Calculated properties

1. PtAl(110) deposited on BAs(110): r²SCAN+rVV10 shortest interfacial contact distance 2.15 Å, dipole potential step across the interface -0.438 eV
2. Au2O(SeO3)2 [Pba2, orthorhombic], Cl dopant on an O site (Cl_O), site 2a at 0 0 0.69: HSE06 hybrid DFT (0/+1) level relative to the valence band maximum 1.97 eV, (0/+1) level's depth below the conduction band minimum 1.02 eV, (-1/0) level relative to the valence band maximum 2.29 eV, (-1/0) level's depth below the conduction band minimum 0.70 eV